DFT results

- CaBeOsO₅ (calcium beryllium osmium oxide) (space group C2/c, #15): r²SCAN D(EF) 0.22 per eV per atom
- AgSnGeTe3 (space group P21/m): r²SCAN+rVV10 D(EF) 0.30 per eV per atom